{"formula": "La₂RuZn₃", "sg": "R3̄m, rhombohedral", "xc": "LDA", "ΔHf [eV atom⁻¹]": -0.3}
{"formula": "Mg₂V₃O₈", "sg": "P6₃mc, hexagonal", "xc": "r²SCAN+U", "calculated band-gap energy [eV]": 0.9}
{"formula": "K4CdPu3O12", "sg": "Im-3m", "xc": "HSE06", "calculated band-gap energy [eV]": 2.1}
{"formula": "Mg₂RuSn", "sg": "F4̄3m, cubic", "xc": "r²SCAN", "ΔHf [eV atom⁻¹]": -0.1}
{"formula": "YCuGa", "sg": "P63/mmc", "xc": "r²SCAN", "real permittivity ε′ at 633 nm": -7.6, "imaginary permittivity ε″ at 633 nm": 10}
{"formula": "Ba₃Sb₂O₈", "sg": "R3̄m, rhombohedral", "xc": "r²SCAN+D3(BJ)", "remark": "without LO-TO splitting", "highest optical phonon frequency at Γ [cm^-1]": 778}
{"formula": "Zr₅BSb₃", "sg": "P6₃/mcm, hexagonal", "xc": "r²SCAN", "ΔHf [eV atom⁻¹]": -0.9}
{"formula": "CuMnTe₂", "sg": "P4̄m2, tetragonal", "xc": "HSE06", "calculated band-gap energy [eV]": 0.0}